DFT results

1. cubic SrIn2O4 in Fd-3m, T = 600 K: DFT (r2SCAN) frequency below which heat is carried in 100 nm grains (50%) 62 cm-1, frequency below which heat is carried in 100 nm grains (90%) 191 cm-1
2. monoclinic LaCuTe2 in P21/c, T = 300 K: r2SCAN+rVV10 frequency below which heat is carried in 100 nm grains (50%) 35 cm-1, frequency below which heat is carried in 100 nm grains (90%) 94 cm-1
3. monoclinic Y4C7 in P21/c, T = 300 K: DFT (r2SCAN) frequency below which heat is carried in 100 nm grains (50%) 88 cm-1, frequency below which heat is carried in 100 nm grains (90%) 211 cm-1
4. monoclinic Zn2MoO4(SeO3) in P21, T = 300 K: DFT (r2SCAN) frequency below which heat is carried in 100 nm grains (50%) 40 cm-1, frequency below which heat is carried in 100 nm grains (90%) 189 cm-1
5. monoclinic BaMg3TiN4 in Cm, T = 600 K: DFT (r2SCAN) frequency below which heat is carried in 100 nm grains (50%) 136 cm-1, frequency below which heat is carried in 100 nm grains (90%) 359 cm-1
6. tetragonal La2PdO4 in P4/ncc, T = 600 K: DFT (r2SCAN) frequency below which heat is carried in 100 nm grains (50%) 58 cm-1, frequency below which heat is carried in 100 nm grains (90%) 173 cm-1
7. monoclinic NiP2O7 in P21, T = 600 K: r2SCAN+U frequency below which heat is carried in 100 nm grains (50%) 98 cm-1, frequency below which heat is carried in 100 nm grains (90%) 361 cm-1
8. orthorhombic ZnScAlO4 in Imma, T = 600 K: DFT (r2SCAN) frequency below which heat is carried in 100 nm grains (50%) 102 cm-1, frequency below which heat is carried in 100 nm grains (90%) 278 cm-1